{"compound": "ordered BePbS0.5Se1.5", "space_group": "P3m1", "method": "MACE-MPA-0 (machine-learned potential)", "remark": "without LO-TO splitting", "highest zone-center phonon [cm⁻¹]": 483}
{"compound": "KCo(CO3)(PO4)", "space_group": "P-1", "method": "r2SCAN+U shifted to the HSE06 gap", "refractive index at long wavelengths": 2.02, "electronic permittivity": 4.07, "refractive index at 589 nm": 2.23, "birefringence at long wavelengths": 0.276, "birefringence at 589 nm": 0.383, "onset of direct absorption at 1 per μm [eV]": 2.55}
{"compound": "C4H8AsOPS2", "space_group": "P-1", "method": "r2SCAN+rVV10", "bulk modulus [GPa]": 15}
{"compound": "Mg3Rh2In", "space_group": "Cmmm", "method": "r2SCAN", "volume [Å³ per atom]": 17.0}
{"compound": "ordered PbS0.25Se0.75", "space_group": "Cmmm", "method": "PBEsol", "remark": "doubtful: the gap is so narrow that the bands may be inverted", "hole mass (harmonic mean over directions) [m_e]": 0.108}
{"compound": "IrRh2Fe3Cu2", "space_group": "Fmmm", "method": "PBEsol+DMFT", "largest lasting moment of a d shell in the paramagnet [μB]": 2.576, "largest instantaneous moment of a d shell [μB]": 2.787}
{"compound": "Ti4FeRu3Al8", "space_group": "P-43m", "method": "vdW-DF2", "formation energy [eV per atom]": -0.50}
{"compound": "YAgZn4", "space_group": "P6/mmm", "method": "r2SCAN", "formation energy [eV per atom]": -0.27}
{"compound": "NbSe2S", "space_group": "P21/m", "method": "r2SCAN+rVV10", "interband ε2 (0.5 eV)": 23, "interband ε2 (0.75 eV)": 11, "interband ε2 (1 eV)": 7.8, "interband ε2 (1.25 eV)": 4.9, "interband ε2 (1.5 eV)": 4.0, "interband ε2 (2 eV)": 5.7}
{"compound": "stibnite Sb2S3", "space_group": "Pnma", "system": "Mg(Sb), Wyckoff 4c, x = 0.03, y = 0.25, z = 0.17, in the chemical potential limit that most favors the defect", "method": "r2SCAN+rVV10 with HSE06 band edges", "formation energy with Fermi level in mid gap [eV]": 0.49}
{"compound": "YPd2Zn5", "space_group": "Immm", "method": "r2SCAN", "interband ε2 (3 eV)": 7.5, "interband ε2 (5 eV)": 5.8}
{"compound": "Ba2AuInO4", "space_group": "P4/mmm", "method": "r2SCAN shifted to the HSE06 gap", "refractive index at long wavelengths": 2.07, "electronic permittivity": 4.28, "refractive index at 589 nm": 2.14, "birefringence at long wavelengths": 0.107, "birefringence at 589 nm": 0.129, "Abbe number": 20}